formula	space group	system	method	calculated electronic band gap [eV]	lab value
Cu3 Se2	R32, rhombohedral	at p = 8 GPa	HISS	0.00	-
Pt1 Rh3	Pm-3m, cubic	-	HISS	0.00	-
MgGeP2	Pna21	-	DFT-HSE06	2.12	MgGeP2 (sphalerite, F-43m): band gap = 2.0 eV
Re1 Se1 Te1	P3m1, trigonal	in the CrSeTe lattice	DFT-HSE06	0.00	-